Calculated properties

compound; symmetry; case; method; remark; result
ScAg8Zn2; C2/m; -; r²SCAN; metallic, and in good metals electrons carry most of the heat; "bulk over shear modulus 3.49; longitudinal sound speed 3.91 km/s; transverse sound speed 1.78 km/s; mean sound speed 2.01 km/s; Debye temperature 233 K; minimum lattice thermal conductivity 0.63 W/(m K)"
C20H32Cl2MnN4O12; P-1, #2; -; r²SCAN+rVV10; -; "nearest neighbours (H–O) 0.97 Å; nearest neighbours (H–C) 1.08 Å; nearest neighbours (N–O) 1.30 Å; nearest neighbours (C–C) 1.37 Å; nearest neighbours (H–Cl) 2.10 Å; nearest neighbours (Mn–O) 2.14 Å"
NbW2TiSe8; P-6m2, #187; neutral Nb(W) center, 36-atom simulation cell; optB88-vdW; -; density of states within about 0.4 eV of the Fermi level 0.469 states/eV per atom
Zn2Ir4HfMg; P4/mmm, #123; -; r²SCAN; -; "colour CIELAB (L*) 78; colour CIELAB (a*) -9; colour CIELAB (b*) 4; colour CIELAB (C*) 10"
Ag2B2SeS3; C2; F on S's site, site 4c at 0.26 0.22 0.35; r²SCAN with HSE06 band edges; -; "transition level above valence band (+1/0) 1.49 eV; transition level below conduction band (+1/0) 1.26 eV; transition level above valence band (0/-1) 2.35 eV; transition level below conduction band (0/-1) 0.39 eV"
AgCa2Si2; C2/m, #12; -; r²SCAN; -; "reflectance (450 nm) 45 %; reflectance (550 nm) 43 %; reflectance (633 nm) 39 %; reflectance (650 nm) 39 %"
langasite-type Ca3Al3Si2NbO14; -; Co(Al) center, 1 of 6 replaced; vdW-DF2; -; "net spin moment of the cell 4 μB; largest spin moment on one atom 2.876 μB"
Np3HgRb2O12; C2/m, #12; -; r²SCAN; -; "energy above hull 32 meV/atom; cohesive energy 5.17 eV/atom; density 6.56 g/cm³; formation energy with spin-orbit coupling -2.486 eV/atom"
CuGeP2; I-42d, #122; -; LDA; -; lowest optical phonon at the zone centre (negative if imaginary) 100.8 cm⁻¹
GdCsTeS; P-6m2, #187; -; r²SCAN+rVV10; -; Curie Weiss temperature -8.1 K
Cu4ZrO4; P-1; -; r²SCAN; -; formation energy -1.53 eV per atom
monoclinic zirconium dioxide; -; Sr(Zr)-Nb(Zr); HSE06; -; "metastable transition level above valence band (0/-1) 0.94 eV; metastable transition level below conduction band (0/-1) 4.26 eV"